Simulation summary

| compound | symmetry | system | theory | result |
|---|---|---|---|---|
| MgN$_{2}$Zr | #141 | (100) surface plane, MgN2Zr termination above MgN2Zr | DFT-r2SCAN | Mg surface-atom displacement along the outward normal, referenced to the slab center -0.04 Å; Zr surface-atom displacement along the outward normal, referenced to the slab center -0.08 Å; N surface-atom displacement along the outward normal, referenced to the slab center -0.03 Å |
| YPd2Bi | Fm-3m | (111) surface, ending in half a plane of Bi over Pd | DFT-r2SCAN | Bi surface-atom displacement along the outward normal, referenced to the slab center -0.11 Å |
| O$_{4}$SrTm$_{2}$ | #62 | (001) surface plane, O termination above O and Sr | DFT-r2SCAN | O surface-atom displacement along the outward normal, referenced to the slab center -0.20 Å |
| Sm3Ir | Pnma | (100) surface, ending in 2 Sm over Ir | DFT-r2SCAN | Sm surface-atom displacement along the outward normal, referenced to the slab center -0.31 Å |
| C$_{6}$H$_{6}$CdN$_{10}$O$_{2}$S | #2 | (101) surface plane, NS termination above N | r2SCAN+rVV10 | N surface-atom displacement along the outward normal, referenced to the slab center 0.25 Å; S surface-atom displacement along the outward normal, referenced to the slab center -0.72 Å |
| WSi2O6 | C2/c | (11-1) surface, ending in O over Si | r2SCAN+U | O surface-atom displacement along the outward normal, referenced to the slab center -0.20 Å |
| Ga$_{2}$Ta$_{3}$ | #127 | (110) surface plane, half a layer of Ta$_{2}$Ga$_{2}$ termination above Ga | DFT-r2SCAN | Ga surface-atom displacement along the outward normal, referenced to the slab center -0.04 Å; Ta surface-atom displacement along the outward normal, referenced to the slab center -0.37 Å |
| CaSnP | P4/nmm | (110) surface, ending in CaSnP over CaSnP | r2SCAN+rVV10 | Ca surface-atom displacement along the outward normal, referenced to the slab center -0.11 Å; Sn surface-atom displacement along the outward normal, referenced to the slab center 0.03 Å; P surface-atom displacement along the outward normal, referenced to the slab center 0.03 Å |
| Ba$_{3}$O$_{9}$Sn$_{2}$Zr | #164 | (01$\bar{1}$2) surface plane, half a layer of O termination above BaSnO, 2 O and BaZrO | DFT-r2SCAN | O surface-atom displacement along the outward normal, referenced to the slab center 0.38 Å |
| Ir$_{4}$Si$_{5}$ | #11 | (100) surface plane, Si termination above IrSi | DFT-r2SCAN | Si surface-atom displacement along the outward normal, referenced to the slab center -0.43 Å |
| CLaSc | #59 | (001) surface plane, La termination above C | r2SCAN+rVV10 | La surface-atom displacement along the outward normal, referenced to the slab center -0.04 Å |
| AlBa$_{3}$FO$_{4}$ | #62 | (011) surface plane, F termination above Ba | DFT-r2SCAN | F surface-atom displacement along the outward normal, referenced to the slab center -0.18 Å |
| LaMgNiSn$_{2}$ | #129 | (001) surface plane, half a layer of Mg termination above Sn | DFT-r2SCAN | Mg surface-atom displacement along the outward normal, referenced to the slab center -0.23 Å |
| LiPrGe2 | Pnma | (001) surface, ending in Ge over Li | DFT-r2SCAN | Ge surface-atom displacement along the outward normal, referenced to the slab center 0.12 Å |
| MgGe2O5 | C2/c | (100) surface, ending in O over O and MgGe2O | DFT-r2SCAN | O surface-atom displacement along the outward normal, referenced to the slab center -0.09 Å |
| A15 Nb3Ga | Pm-3n | (211) surface, ending in Nb over NbGa | DFT-r2SCAN | Nb surface-atom displacement along the outward normal, referenced to the slab center -0.27 Å |